With DFT-r2SCAN, we obtain for AlZr₃Si₂Se₃ [P2₁/m] a cell volume V of 341.6 Å³ and a number of formula units Z of 2. With SevenNet-l3i5+D3(BJ) (machine-learned potential), we obtain for In₃Ga₃SSe₅ [Cm] a volume of the unit cell (Z = 2) of 642.7 Å³ and a volume per atom of 26.78 Å³. With DFT-PBEsol, we obtain for tetragonal KSbF₆ [P4₂/mcm] a cell volume V of 270.2 Å³ and a number of formula units Z of 2. With DFT-PBE, we obtain for V [Im-3m] a conventional cell volume of 26.97 Å³ and a number of atoms in the cell of 2. Calculations on In₄AsN₃ [Pm-3m] with PET-OMAD-S (machine-learned potential) yield a unit cell volume of 123.0 Å³, a number of formula units Z of 1 and a volume per atom of 15.38 Å³. With MS2, we obtain for W₂Ru₃Al₃ [P-6m2] a cell volume (Z = 1) of 113.7 Å³. With Stillinger-Weber (force field), we obtain for Cd₂SSe [R3m] a volume of the conventional unit cell (hexagonal axes) of 314.8 Å³ and a number of atoms in the cell of 12. Calculations on IrO₂ [Pa-3] with DFT-PBEsol yield a cell volume V of 116.0 Å³, a number of formula units Z of 4 and a volume per atom of 9.664 Å³. Calculations on Sr2HfPbO6 [I4/m] with SevenNet-l3i5 (machine-learned potential) yield a cell volume V of 291.4 Å³ and a number of atoms in the cell of 20. Calculations on CrRhPt₄ [Cm] with PET-OMat-S (machine-learned potential) yield a unit cell volume of 177.9 Å³ and a number of atoms in the cell of 12. Calculations on BaPbO₃ [Imma] with DFT-PBEsol yield a unit-cell volume of 313.6 Å³ and a number of atoms in the cell of 20. Calculations on MoZnAl2 [I-4m2] with DFT-PBEsol yield a unit-cell volume of 114.9 Å³ and a number of atoms in the cell of 8. Calculations on SnSiO4 [Pmmm] with rigid-ion Morse (force field) yield a unit cell volume of 122.0 Å³ and a number of atoms in the cell of 12. With DFT (LDA), we obtain for CoSb₃ skutterudite a unit cell volume (Z = 8) of 708.8 Å³ and a volume per atom of 22.15 Å³. With PET-MAD-S 1.6+D3(BJ) (machine-learned potential), we obtain for AlAgMo₂O₈ [P-3m1] a volume of the unit cell of 167.5 Å³ and a number of atoms in the cell of 12. Calculations on CaSrO₄ [I422] with MACE-MPA-0 (machine-learned potential) yield a volume of the unit cell of 157.1 Å³ and a number of atoms in the cell of 12. Calculations on BeHg₂STe₂ [P3m1] with PET-OMat-S (machine-learned potential) yield a unit cell volume of 174.2 Å³, a number of formula units Z of 1 and a volume per atom of 29.03 Å³. Calculations on LiCdAlP₂ [I2₁2₁2₁] with DFT-r2SCAN yield a cell volume (20 atoms) of 388.0 Å³. Calculations on YRh2Bi [P4/mmm] with DFT-r2SCAN yield a cell volume (4 atoms) of 77.20 Å³. Calculations on Sc₈Ta [I4/mmm] with r2SCAN+SOC yield a unit cell volume (18 atoms) of 428.3 Å³. Calculations on Ga4NbO8 [C2/m] with DFT-r2SCAN yield a cell volume of 298.7 Å³ and a number of formula units Z of 2. Calculations on AlP [R-3m] with GFN1-xTB (tight binding) yield a unit cell volume (hexagonal axes, 12 atoms) of 273.4 Å³ and a volume per atom of 22.78 Å³. Calculations on VCrGaC [P-3m1] with DFT-PBEsol yield a unit-cell volume (Z = 2) of 89.31 Å³. Calculations on InAlP2 [P-4m2] with PET-OMAD-S (machine-learned potential) yield a volume of the unit cell of 91.06 Å³ and a number of formula units Z of 1. Calculations on quartz (SiO₂) [P3₁21] with PET-MAD-S 1.6 (machine-learned potential) yield a unit cell volume of 113.8 Å³ and a number of formula units Z of 3. With MACE-MPA-0 (machine-learned potential), we obtain for NbMo₂GeSi₅ [Cm] a unit-cell volume of 254.1 Å³ and a number of atoms in the cell of 18. Calculations on Au₂RuO₆ [P2₁/m] with DFT-r2SCAN yield a cell volume V of 1205 Å³ and a number of formula units Z of 8. Calculations on Hf₃Ge₄Si₂ [C222] with PET-OMat-S (machine-learned potential) yield a conventional cell volume (18 atoms) of 313.4 Å³ and a volume per atom of 17.41 Å³. With DFT-r2SCAN, we obtain for SnZrCl₆ [R-3] a unit cell volume (hexagonal axes, Z = 3) of 673.1 Å³. Calculations on Sr₂VO₄ [I4/mmm] with r2SCAN+U yield a unit cell volume of 370.2 Å³, a number of formula units Z of 4 and a volume per atom of 13.22 Å³. Calculations on Ti₃Ir₂Pd [P4/mmm] with PET-OMat-S (machine-learned potential) yield a volume of the conventional unit cell (Z = 1) of 91.95 Å³. With DFT-r2SCAN, we obtain for Nb₂Cr₃Mo [R-3m] a unit cell volume (hexagonal axes, 18 atoms) of 263.2 Å³ and a volume per atom of 14.62 Å³.